Computed values

Formula; Functional; Remark; out-of-plane electronic dielectric constant of the film
Mo2N(001) covered by MgF2(100); r²SCAN+rVV10; this method missed its lab check; 1.96
Mo2N(001) covered by SrF2(110); r²SCAN+rVV10; this method missed its lab check; 2.18